Computed values

SrRu2O6 in P63/mcm | r2SCAN meta-GGA | Hill shear modulus: 35.77 GPa | isotropic Young's modulus in the Voigt–Reuss–Hill (VRH) scheme: 96.33 GPa | elastic stiffness coefficient c11: 213.2 GPa | elastic stiffness coefficient c12: 143.1 GPa | elastic stiffness coefficient c13: 59.73 GPa | elastic stiffness coefficient c33: 104.2 GPa
Ca3SiO5 in P63mc, at 600 K | r2SCAN meta-GGA | phonon frequency below which 50% of the heat is carried for a grain size of 100 nm: 91 cm-1 | phonon frequency below which 90% of the heat is carried for a grain size of 100 nm: 398 cm-1
orthorhombic Fe-Rh-Pt compound Fe2Rh2Pt5 in Fmmm | r2SCAN meta-GGA | electric field gradient Vzz at Fe: -1.29 ×10²¹ V/m² | electric field gradient Vzz at Rh: -1.27 ×10²¹ V/m²
AgAlS2(101) (I-42d)/MoS2(0001) (P63/mmc) stack | r2SCAN+rVV10 | work per unit area to separate the interface into two free surfaces: 0.32 J/m² | closest atomic contact across the interface: 2.67 Å | interfacial dipole shift: 0.34 eV
Ti4TaMo in C2/m | r2SCAN meta-GGA | bulk modulus: 141 GPa
rhombohedral sodium barium vanadium oxide (Na2BaV2O7) in R32 | r2SCAN meta-GGA | electron mass m* in the basal (ab) plane: 20 m0 | conduction-band effective mass along c: 3.7 m0
monoclinic Zn2GeF8 in C2/m | r2SCAN meta-GGA | average on-site force constant of Zn: 160 N/m | average on-site force constant of Ge: 585 N/m | average on-site force constant of F: 149 N/m
cubic Mg-Ir-In compound MgIr2In in Fm-3m | HSE06 hybrid DFT | density of states within about 0.4 eV of the Fermi energy: 0.242 states/eV per atom
CsAgHgSe2 in I-4m2 | MS1 | cell volume per atom: 29.8 Å³ per atom
akimotoite (MgSiO3), Si_Mg, under the most favorable growth conditions for the defect | r2SCAN with HSE06 band edges | formation energy for EF in the middle of the band gap: 2.03 eV
Zr2CuSb3 in P-4m2 | PBEsol+SOC | plasma frequency along the a axis: 4.0 eV | ωp (E ∥ c): 1.9 eV
tetragonal ordered Ba0.5Sr0.5Cl2 in P4/mmm, +2.4% biaxial strain parallel to (110) | PBE0 | theoretical Eg (direct): 7.089 eV
tetragonal Zn4O3S in I-42m | r2SCAN meta-GGA (remark: signs depend on the cell's orientation) | piezoelectric stress constant (e14): -0.65 C/m² | piezoelectric stress constant (e36): -0.62 C/m²
orthorhombic lanthanum manganese zirconium nitride (LaMnZr2N4) in Cmcm | r2SCAN meta-GGA | magnitude of e²qQ/h at the Mn site: 12.4 MHz | max. NQR freq. (Mn): 3.63 MHz | electric field gradient Vzz at Zr: -2.91 ×10²¹ V/m² | Zr quadrupolar asymmetry parameter ηQ: 0.70 | magnitude of e²qQ/h at the Zr site: 12.4 MHz | max. NQR freq. (Zr): 3.45 MHz
BaIr2GeP in I4mm | r2SCAN meta-GGA | unscreened Drude plasma energy: 3.63 eV | minimum unscreened plasma energy over polarizations: 2.79 eV | lowest-energy plasmon: 0.89 eV | transparency bandwidth above the plasmon resonance: 0.00 eV | solar absorptance of an opaque sample: 56 % | daylight transmittance of a 10 nm film: 31 %
rhombohedral Al4C3 in R-3m, +3.38% shear, axes [1-100] and [0001] | SevenNet-l3i5 (machine-learned potential) | energy relative to the unstrained structure: 4.222 meV per atom | shearing stress (τ): 3.443 GPa